Simulation summary

Calculations on monoclinic Ag2Au3Zn7 [P2/m, no. 10] with r²SCAN yield a minimum Au–Zn interatomic distance of 2.58 Å, a minimum Ag–Zn interatomic distance of 2.59 Å and a smallest zinc–zinc separation d_min of 2.63 Å.

With r²SCAN, we obtain for NaPd(SO4)2 [C2/m] a minimum S–O interatomic distance of 1.44 Å, a minimum Pd–O interatomic distance of 2.04 Å and a minimum Na–O interatomic distance of 2.37 Å.

With r²SCAN, we obtain for monoclinic CaAg2In2 [C2/m, no. 12] a minimum Ag–In interatomic distance of 2.77 Å and a minimum Ca–Ag interatomic distance of 3.19 Å.

Calculations on CoIrF6 [R-3] with r2SCAN+U yield a minimum Ir–F interatomic distance of 1.95 Å and a minimum Co–F interatomic distance of 2.03 Å.

Calculations on CsHg(CO3)2 [C2/c] with r²SCAN yield a minimum C–O interatomic distance of 1.26 Å, a minimum Hg–O interatomic distance of 2.05 Å and a minimum Cs–O interatomic distance of 3.16 Å.

Calculations on orthorhombic CaGaGe [Pnma, no. 62] with r²SCAN yield a minimum Ga–Ge interatomic distance of 2.59 Å and a minimum Ca–Ge interatomic distance of 3.06 Å.

With r2SCAN+rVV10, we obtain for trigonal La6Al3Se14 [P3, no. 143] a minimum Al–Se interatomic distance of 2.34 Å and a minimum La–Se interatomic distance of 2.99 Å.

Calculations on Am(SO4)2·4H2O [Fddd] with r2SCAN+rVV10 yield a minimum H–O interatomic distance of 0.98 Å, a minimum S–O interatomic distance of 1.47 Å and a minimum Am–O interatomic distance of 2.30 Å.